Calculated properties

According to PET-OMAD-S (machine-learned potential), WV2 (Fd-3m) has a frequency of the lowest Γ-point optical mode (negative values denote imaginary frequencies) of 148.0 1/cm, an average linear thermal expansion coefficient at room temperature of 7.251 ppm/K, a heat-capacity-weighted average of the mode Grüneisen parameters at room temperature of 1.826, an isobaric heat capacity at room temperature of 68.82 J/(mol K) and an entropy (298.15 K) of 84.51 J/(mol K).